Within SCAN, CsKPH5 (Cm) is found to have a unit-cell volume of 300.4 Å³, a number of atoms in the cell of 16 and a volume per atom of 18.77 Å³.
Within r2SCAN+rVV10, ilmenite-type TlSbO3 (R-3) is found to have a conventional cell volume (hexagonal axes, Z = 6) of 516.9 Å³ and a volume per atom of 17.23 Å³.
Within r²SCAN, KPdNb3O9 (Pnc2) is found to have a conventional cell volume (Z = 4) of 707.3 Å³ and a volume per atom of 12.63 Å³.
Within r²SCAN, LiHo2O3 (Immm) is found to have a volume of the unit cell of 138.5 Å³, a number of formula units Z of 2 and a volume per atom of 11.54 Å³.
CoMgO3 (Pnma) was studied in r2SCAN+U, where its unit cell volume (Z = 4) equals 175.8 Å³.
Ga2AsSb (P3m1) was studied in WC, where its cell volume equals 102.3 Å³ and its number of atoms in the cell equals 4.
Rh6ZrSc (P4/mmm) was studied in PET-OMat-S (machine-learned potential), where its unit-cell volume equals 122.1 Å³ and its number of atoms in the cell equals 8.
orthorhombic AlMgB14 was studied in r²SCAN, where its unit-cell volume equals 493.4 Å³ and its number of atoms in the cell equals 64.
Within r²SCAN, ZnTiRuO6 (Cmmm) is found to have a volume of the conventional unit cell (36 atoms) of 379.4 Å³ and a volume per atom of 10.54 Å³.
NaLiSrBr4 (Cm) was studied in PBEsol+D3, where its volume of the unit cell (Z = 2) equals 402.0 Å³ and its volume per atom equals 28.72 Å³.
Within r²SCAN, Al3ZnCa (I4mm) is found to have a unit cell volume (10 atoms) of 197.1 Å³.
Within r2SCAN+rVV10, CaHI (P4/nmm) is found to have a unit cell volume of 140.5 Å³, a number of atoms in the cell of 6 and a volume per atom of 23.42 Å³.